At the PBEsol+DMFT level, Co6CuRuAl4 intermetallic (I4mm) shows an electronic specific heat coefficient C_el/T of 134.3 mJ/(mol K²).

At the r2SCAN meta-GGA level, MgZrPd2Ga2 (P-3m1) shows a distance to the convex hull of 64 meV atom⁻¹, an E_coh per atom of 4.21 eV atom⁻¹, an electronic density of states at the Fermi level N(E_F) of 0.53 per eV per atom, an unrenormalized Sommerfeld coefficient γ_0 of 7.44 mJ/(mol K²) and a crystal density of 7.68 g/cm³.

According to DFT (PBEsol), MgBe2N2 (magnesium beryllium nitride) (P-3m1) has a frequency of the lowest Γ-point optical mode (negative values denote imaginary frequencies) of 325.5 cm⁻¹, an orientation-averaged linear thermal expansion coefficient α_L(300 K) of 7.699 10⁻⁶/K, an α_⊥c(300 K) of 7.336 10⁻⁶/K, a linear thermal expansivity along c at room temperature of 8.424 10⁻⁶/K, a Grüneisen parameter at room temperature of 1.407 and a C_P(T = 300 K) of 72.80 J/(mol K).

At the r2SCAN+rVV10 level, SnTaSe4 (C2/c) shows a distance to the convex hull of 112 meV atom⁻¹, an E_coh per atom of 4.35 eV atom⁻¹, an electronic density of states at the Fermi level N(E_F) of 0.19 per eV per atom, an unrenormalized Sommerfeld coefficient γ_0 of 2.70 mJ/(mol K²), a crystal density of 6.40 g/cm³ and a DFT+SOC formation energy of -0.576 eV atom⁻¹.

According to r2SCAN meta-GGA, Fe6Ni5Pd intermetallic (Cmmm) has a distance to the convex hull of 15 meV atom⁻¹, an E_coh per atom of 4.71 eV atom⁻¹, an electronic density of states at the Fermi level N(E_F) of 0.60 per eV per atom, an unrenormalized Sommerfeld coefficient γ_0 of 17.0 mJ/(mol K²) and a crystal density of 8.78 g/cm³.

According to r2SCAN+rVV10, amorphous CaO-SiO2-Al2O3 (molar ratio 44.9:42.7:12.4) (remark: a learned potential made the glass) has a phonon entropy at room temperature of 2.02 k_B per atom and a vibrational zero-point energy of 85.8 meV atom⁻¹.

At the r2SCAN meta-GGA level, SrMg4Ir2 (P42/mnm) shows a distance to the convex hull of 58 meV atom⁻¹, an E_coh per atom of 3.56 eV atom⁻¹, an electronic density of states at the Fermi level N(E_F) of 0.37 per eV per atom, an unrenormalized Sommerfeld coefficient γ_0 of 6.09 mJ/(mol K²), a crystal density of 6.53 g/cm³ and a DFT+SOC formation energy of -0.260 eV atom⁻¹.

According to r2SCAN meta-GGA, SrMgSi (strontium magnesium silicide) (Pnma) has a frequency of the lowest Γ-point optical mode (negative values denote imaginary frequencies) of 87.85 cm⁻¹, an orientation-averaged linear thermal expansion coefficient α_L(300 K) of 15.35 10⁻⁶/K, a Grüneisen parameter at room temperature of 1.361, a C_P(T = 300 K) of 71.19 J/(mol K) and a S_298.15 of 95.01 J/(mol K).